DFT results

As measured, BaSe (Fm-3m) has a standard entropy of 91 J/(mol K) (cubic). PET-OMAD-S (machine-learned potential) predicts that NaCl-type BaSe has a mean coefficient of linear thermal expansion at T = 300 K of 14.96 ×10⁻⁶ K⁻¹, a Grüneisen parameter at 300 K of 1.507, a Cp at 300 K of 50.00 J/(mol K) and a standard entropy at 298.15 K of 93.36 J/(mol K).
DFT (PBEsol) gives In4Sb3P (space group P-43m) a mean coefficient of linear thermal expansion at T = 300 K of 5.256 ×10⁻⁶ K⁻¹, a Grüneisen parameter at 300 K of 0.602, a Cp at 300 K of 191.52 J/(mol K) and a standard entropy at 298.15 K of 332.80 J/(mol K).
Measurements on PbMg2 (Fm-3m) find a linear thermal expansion coefficient of 21.5 10⁻⁶/K (298 K), a heat capacity of 72.43 J/(mol K) (300 K) and a standard entropy of 119.3 J/(mol K) (298 K). DFT (PBEsol) predicts that PbMg2 (space group Fm-3m, #225) has a mean coefficient of linear thermal expansion at T = 300 K of 19.29 ×10⁻⁶ K⁻¹, a Grüneisen parameter at 300 K of 1.500, a Cp at 300 K of 73.50 J/(mol K) and a standard entropy at 298.15 K of 114.18 J/(mol K).
DFT (PBEsol) predicts that In2Na2Se3S (space group Cm, #8) has a mean coefficient of linear thermal expansion at T = 300 K of 20.09 ×10⁻⁶ K⁻¹, a Grüneisen parameter at 300 K of 1.498, a Cp at 300 K of 197.04 J/(mol K) and a standard entropy at 298.15 K of 307.20 J/(mol K).
PET-OMAD-S (machine-learned potential) gives TaNbIr6 (space group Fm-3m) a mean coefficient of linear thermal expansion at T = 300 K of 6.034 ×10⁻⁶ K⁻¹, a Grüneisen parameter at 300 K of 2.099, a Cp at 300 K of 192.88 J/(mol K) and a standard entropy at 298.15 K of 273.04 J/(mol K).
In experiments on SiC (F-43m), the linear thermal expansion coefficient is 4.4 10⁻⁶/K (β, ceramic, sintered with B and C additives), the heat capacity is 28 J/(mol K) (beta, 298 K, CVD material) and the standard entropy is 16.5 J/(mol K) (cubic, 298 K). In experiments on SiC (phase not stated), the Grüneisen parameter is 0.76 (high-temperature value, thermal expansion). DFT (PBEsol) predicts that 3C-SiC (space group F-43m, #216) has a mean coefficient of linear thermal expansion at T = 300 K of 2.308 ×10⁻⁶ K⁻¹, a Grüneisen parameter at 300 K of 0.705, a Cp at 300 K of 27.22 J/(mol K) and a standard entropy at 298.15 K of 17.096 J/(mol K).
As measured, Cr (Im-3m) has a linear thermal expansion coefficient of 6.2 10⁻⁶/K (bcc, 293 K), a Grüneisen parameter of 1.19, a heat capacity of 23.35 J/(mol K) (A2 (bcc), 298 K) and a standard entropy of 23.77 J/(mol K). DFT (PBEsol) gives Cr (space group Im-3m) a mean coefficient of linear thermal expansion at T = 300 K of 6.320 ×10⁻⁶ K⁻¹, a Grüneisen parameter at 300 K of 1.615, a Cp at 300 K of 22.55 J/(mol K) and a standard entropy at 298.15 K of 22.10 J/(mol K).
PET-OMAD-S (machine-learned potential) gives Ba2AlGaSi2H2 (space group Cm) a mean coefficient of linear thermal expansion at T = 300 K of 15.11 ×10⁻⁶ K⁻¹, a Grüneisen parameter at 300 K of 1.363, a Cp at 300 K of 152.80 J/(mol K) and a standard entropy at 298.15 K of 208.40 J/(mol K).
DFT-LDA predicts that Si3C5 (space group P-43m, #215) has a mean coefficient of linear thermal expansion at T = 300 K of 2.401 ×10⁻⁶ K⁻¹, a Grüneisen parameter at 300 K of 0.812, a Cp at 300 K of 99.44 J/(mol K) and a standard entropy at 298.15 K of 56.840 J/(mol K).
PET-OMAD-S (machine-learned potential) gives La2AsP (space group P4/mmm) a mean coefficient of linear thermal expansion at T = 300 K of 5.939 ×10⁻⁶ K⁻¹, a Grüneisen parameter at 300 K of 0.897, a Cp at 300 K of 97.36 J/(mol K) and a standard entropy at 298.15 K of 168.48 J/(mol K).
PET-OMAD-S (machine-learned potential) predicts that rock-salt ScS (P = 7.5 GPa) has a mean coefficient of linear thermal expansion at T = 300 K of 8.927 ×10⁻⁶ K⁻¹, a Grüneisen parameter at 300 K of 1.637, a Cp at 300 K of 43.78 J/(mol K) and a standard entropy at 298.15 K of 45.88 J/(mol K).
Experiment gives KI (Fm-3m) a linear thermal expansion coefficient of 42.6 10⁻⁶/K (313 K), a Grüneisen parameter of 1.539 (rock salt, single crystal, 298 K, ultrasonic pulse), a heat capacity of 52.93 J/(mol K) (298 K) and a standard entropy of 104.35 J/(mol K) (298 K). DFT (PBEsol) predicts that rock-salt KI has a mean coefficient of linear thermal expansion at T = 300 K of 41.56 ×10⁻⁶ K⁻¹, a Grüneisen parameter at 300 K of 1.605, a Cp at 300 K of 52.22 J/(mol K) and a standard entropy at 298.15 K of 106.86 J/(mol K).
DFT (PBEsol) predicts that Al2SbP (space group P-4m2, #115) has a mean coefficient of linear thermal expansion at T = 300 K of 3.624 ×10⁻⁶ K⁻¹, a Grüneisen parameter at 300 K of 0.495, a Cp at 300 K of 87.72 J/(mol K) and a standard entropy at 298.15 K of 109.92 J/(mol K).
DFT (PBEsol) predicts that Pd2RbCs3C4 (space group Cm, #8) has a mean coefficient of linear thermal expansion at T = 300 K of 20.31 ×10⁻⁶ K⁻¹, a Grüneisen parameter at 300 K of 1.198, a Cp at 300 K of 216.2 J/(mol K) and a standard entropy at 298.15 K of 381.5 J/(mol K).
PET-OMAD-S (machine-learned potential) predicts that B2 IrAl (space group Pm-3m) has a mean coefficient of linear thermal expansion at T = 300 K of 8.390 ×10⁻⁶ K⁻¹, a Grüneisen parameter at 300 K of 2.061, a Cp at 300 K of 45.30 J/(mol K) and a standard entropy at 298.15 K of 54.88 J/(mol K).
Experimentally, Pd (Fm-3m) has a linear thermal expansion coefficient of 11.8 10⁻⁶/K (273 to 373 K), a Grüneisen parameter of 2.23 (derived from expansion, compressibility and heat capacity), a heat capacity of 25.98 J/(mol K) (298.15 K) and a standard entropy of 8.9 cal/(mol K) (298 K). DFT (PBEsol) predicts that fcc Pd has a mean coefficient of linear thermal expansion at T = 300 K of 10.30 ×10⁻⁶ K⁻¹, a Grüneisen parameter at 300 K of 2.209, a Cp at 300 K of 25.60 J/(mol K) and a standard entropy at 298.15 K of 35.88 J/(mol K).